{"compound": "trigonal Se", "space_group": "P3121", "system": "S on Se's site", "method": "r²SCAN+rVV10 with HSE06 band edges", "ZPL energy for hole capture by the -2 charge state [eV]": 1.08, "relaxation energy for hole capture in charge state -2 [eV]": 0.34, "avg. phonon energy (h⁺ capture at q = -2) [meV]": 10, "lower-bound estimate of the Huang–Rhys parameter S for hole trapping in charge state -2": 33.5, "classical barrier height E_b for nonradiative h⁺ capture at q = -2 [eV]": 0.40, "peak photon energy emitted if hole capture by the -2 charge state is radiative [eV]": 0.74}
{"compound": "melt-quenched amorphous S₀.₇₈Sb₀.₂₂", "method": "r²SCAN+rVV10", "remark": "a learned potential made the glass", "average Born dynamical charge of sulfur [e]": -0.85, "average Born dynamical charge of antimony [e]": 3.02}
{"compound": "SrCd₁₅Be₈O₂₄", "space_group": "P1, triclinic", "method": "r²SCANh", "calculated bandgap [eV]": 2.08}
{"compound": "Nb₁₄WGe", "space_group": "Cmmm, orthorhombic", "method": "r2SCAN", "n(Nb 4d) per atom summed over filled states": 4.2, "DOS-weighted average of E − E_F over occupied Nb 4d states [eV]": -1.75, "n(W 5d) per atom summed over filled states": 4.9, "DOS-weighted average of E − E_F over occupied W 5d states [eV]": -2.04, "n(Ge 4s) per atom summed over filled states": 1.3, "DOS-weighted average of E − E_F over occupied Ge 4s states [eV]": -9.42}
{"compound": "SrZnGe₃", "space_group": "I4mm, tetragonal", "method": "r2SCAN", "free-carrier plasma frequency [eV]": 6.44, "Fermi velocity v_F (rms) [×10⁵ m/s]": 10.5, "figure of merit ρ_0λ [×10⁻¹⁶ Ω m²]": 13.5, "minimum unscreened plasma frequency [eV]": 2.30, "max. plasma freq. [eV]": 7.71, "ρλ along the most favorable axis [×10⁻¹⁶ Ω m²]": 9.62}
{"compound": "C6N4Se2Cl2", "space_group": "P42/m", "method": "r²SCAN+D4", "density ρ [g cm⁻³]": 2.40, "E_hull (compound itself excluded from the hull) [meV atom⁻¹]": 403}
{"compound": "VWFe₄", "space_group": "P-3m1, trigonal", "method": "r²SCAN + SOC", "magnetic hardness parameter κ": 1.46, "theoretical maximum energy product [kJ/m³]": 245, "μ₀M_spin [T]": 1.11}
{"compound": "Ba2NiTe3O12", "space_group": "R-3m", "method": "r²SCAN+U", "calculated direct gap E_g^dir [eV]": 1.93, "calculated band gap with SOC [eV]": 1.93}
{"compound": "Fe₃Si₂", "space_group": "R-3m, rhombohedral", "system": "(0001) biaxial strain, ε = -0.75%", "method": "OFR2", "electronic DOS in a window of about ±0.2 eV centered on the Fermi energy [states/eV per atom]": 0.538, "DOS spin polarization near E_F [%]": -69.09, "maximum spin magnetic moment on a single atom [Bohr magnetons]": 1.700, "energy difference ΔE with respect to the unstrained lattice [meV atom⁻¹]": 2.389, "avg. in-plane stress (+ = tension) [GPa]": -3.788}
{"compound": "B2 PdBe", "method": "r2SCAN", "average atomic basin volume of palladium from Bader analysis [Å³]": 19.8, "average atomic basin volume of beryllium from Bader analysis [Å³]": 2.4}
{"compound": "MnSn₂TeO₈", "space_group": "Cmmm, orthorhombic", "method": "r²SCAN+U", "elastic modulus c44 [GPa]": 82.8, "elastic modulus c55 [GPa]": 82.3, "elastic modulus c66 [GPa]": 39.0}
{"compound": "Cs₃K₂VF₉", "space_group": "C2/m, monoclinic", "method": "HSE06", "calculated direct gap E_g^dir [eV]": 3.40}
{"compound": "Na₇PaO₆", "space_group": "R3, rhombohedral", "method": "r2SCAN", "calculated lowest direct bandgap including spin-orbit interaction [eV]": 3.41}
{"compound": "Ga₂SnI₆", "space_group": "R3, rhombohedral", "method": "r²SCAN+rVV10", "calculated largest E_g near the Fermi energy [eV]": 2.184, "calculated ε(lowest unoccupied) − ε(highest occupied) [eV]": 2.184}
{"compound": "FrI₂F", "space_group": "P4/mmm, tetragonal", "method": "r²SCAN+rVV10", "I–F nearest-neighbor distance [angstrom]": 2.60, "Fr–F nearest-neighbor distance [angstrom]": 3.12}
{"compound": "Ti₁₀MnSb₅", "space_group": "I422, tetragonal", "method": "r2SCAN", "B_0 [GPa]": 119}
{"compound": "LaYAu₃", "space_group": "Cmcm, orthorhombic", "method": "r2SCAN", "elastic modulus c11 [GPa]": 92.2, "elastic modulus c12 [GPa]": 49.3, "elastic modulus c13 [GPa]": 71.9, "elastic modulus c22 [GPa]": 139, "elastic modulus c23 [GPa]": 100, "elastic modulus c33 [GPa]": 126}
{"compound": "PrTeCl", "space_group": "P4/nmm, tetragonal", "method": "HSE06", "intrinsic σ/τ along the a axis at 600 K [×10¹⁸ per Ω m s]": 0.00041, "intrinsic σ/τ along the a axis at 900 K [×10¹⁸ per Ω m s]": 0.019, "undoped electrical conductivity over relaxation time along the c axis at 600 K [×10¹⁸ per Ω m s]": 9.8e-05, "undoped electrical conductivity over relaxation time along the c axis at 900 K [×10¹⁸ per Ω m s]": 0.0048}
{"compound": "Ba₃P₂O₈ (0001) (R-3m) with a BaSe (100) (Fm-3m) overlayer", "method": "r²SCAN+rVV10", "separation work [J/m²]": 0.529, "minimum atom–atom distance between film and substrate [angstrom]": 3.02, "interface dipole (ID) [eV]": 1.31}
{"compound": "amorphous Si52Al34La14 oxynitride with 10% N", "method": "r²SCAN+rVV10", "remark": "a learned potential made the glass", "density ρ [g cm⁻³]": 3.26}
{"compound": "BiGa₂BO₆", "space_group": "C2/c, monoclinic", "system": "holes in the valence band", "method": "HSE06 + SOC", "maximum PF/τ at room temperature [×10¹⁰ W/(m K² s)]": 8.8, "maximum PF/τ at 600 K [×10¹⁰ W/(m K² s)]": 16, "maximum PF/τ at 900 K [×10¹⁰ W/(m K² s)]": 19}
{"compound": "crednerite CuMnO₂", "method": "LAK", "remark": "in its own antiferromagnetic order", "net magnetic moment μ [μ_B/atom]": 0.00}
{"compound": "BaMg₅Bi₄", "space_group": "P-3m1, trigonal", "system": "potassium substituting for barium (K(Ba))", "method": "HSE06", "(0/−) CTL above the VBM [eV]": 0.00, "(0/−) CTL below the CBM [eV]": 0.59}
{"compound": "TiTeF₈", "space_group": "I-4, tetragonal", "method": "r²SCAN+rVV10", "density ρ [g cm⁻³]": 3.35, "E_hull (compound itself excluded from the hull) [meV atom⁻¹]": 15, "cohesive energy [eV/atom]": 4.40}